| Compound | Space group | Case | Theory | Result |
|---|---|---|---|---|
| ZrPtGe | Pnma | - | r²SCAN | number of 4p electrons per germanium atom in filled states 3.1; centre of gravity of the occupied Ge 4p states with respect to the Fermi energy -3.99 eV |
| alpha-ZnP2O6 | C2/c | electrons | HSE06 + spin-orbit coupling | thermoelectric power at 900 K and a carrier density of 1e+18 cm⁻³ -539 uV/K; thermoelectric power at 900 K and a carrier density of 1e+19 cm⁻³ -342 uV/K; thermoelectric power at 900 K and a carrier density of 1e+20 cm⁻³ -160 uV/K |